r2SCAN with HSE06 band edges gives a hydrogen interstitial (H_i) in lithium orthothioborate [Pnma, #62] (at the allowed chemical potentials that minimize its formation energy) a defect formation energy ΔH_D,q (q = +1, E_F = E_V) of -0.35 eV and a defect formation energy ΔH_D,q (q = -1, E_F = E_V) of 3.41 eV.
r2SCAN+rVV10 gives rhombohedral GeTe(11-20) with a tetragonal CuGaS2(110) overlayer a shortest interatomic distance across the interface of 2.40 Å and an interface dipole of 0.42 eV.
r2SCAN+U predicts that Er2Mn2O7 [Fd-3m] (at 300 K) has a median mean free path of heat-carrying phonons of 57 nm, a median phonon group velocity (heat-carrying modes) of 3.6 km s⁻¹ and a κ-weighted median phonon relaxation time of 12 ps.
r2SCAN+U predicts that Ba2YCrO6 [Fm-3m, #225] has a valence-band effective DOS at room temperature of 7e+20 cm^-3, a valence-band separation E_v1 − E_v2 within the VBM spin channel of 0.35 eV and an absolute VBM↑–VBM↓ separation of 0.35 eV.
r2SCAN+rVV10 gives Zn3PBr2F [Pm, #6] a n(Zn 3d) per atom summed over filled states of 10, a normalized first moment of the occupied Zn 3d projected density of states about the VBM of -6.51 eV, a n(P 3p) per atom summed over filled states of 4.7, a normalized first moment of the occupied P 3p projected density of states about the VBM of -2.02 eV, a n(Br 4p) per atom summed over filled states of 5.6 and a normalized first moment of the occupied Br 4p projected density of states about the VBM of -3.40 eV.
r²SCAN gives CoTc on an a-HfO2 substrate (remark: a learned potential made the glass; this method failed a lab check: effective work function on HfO₂) a gate electrode EWF of 4.210 eV.
a photovoltaic cell's simulation (drift-diffusion, with HSE06's gap and AMSET on r2SCAN's bands) gives MgInAlSiAs4 [I-4, #82] (light: lamp, lifetime: 1, gap: HSE06, bands: semilocal) a photovoltaic efficiency η under lamplight of 23.2 %, an open-circuit voltage (V_OC) under the lamp of 0.93 V, an I_sc per watt of incident lamp light of 315 mA/W and a FF (lamp illumination) of 79 %.
r²SCAN gives Ca2CoGa4Ge2 [I4/mmm, #139] an Im ε_inter at ħω = 0.5 eV of 22, an Im ε_inter at ħω = 0.75 eV of 27, an Im ε_inter at ħω = 1 eV of 25, an Im ε_inter at ħω = 1.25 eV of 28, an Im ε_inter at ħω = 1.5 eV of 26 and an Im ε_inter at ħω = 2 eV of 21.
r²SCAN gives EuRu4B4 [I41/acd] a D(E_F) of 0.88 per eV per atom.
r2SCAN+rVV10 gives Rb2LiCmBr6 [Fm-3m, #225] an E_hull of 37 meV per atom, an atomisation energy per atom of 3.61 eV atom⁻¹, a calculated density of 4.56 g/cc, a net magnetisation of 7 μB per formula unit and a spin-orbit-corrected formation energy per atom of -1.967 eV atom⁻¹.
r²SCAN gives VIrNiSi3 [R3m, #160] (remark: doubtful: the gap is so narrow that the bands may be inverted) a directional harmonic mean hole mass ⟨1/m_h*⟩⁻¹ of 2.618 m_0.
r²SCAN predicts that KAl2O2(PO4) [C2/c] has a n(O 2p) per atom summed over filled states of 5.2 and a normalized first moment of the occupied O 2p projected density of states about the VBM of -2.93 eV.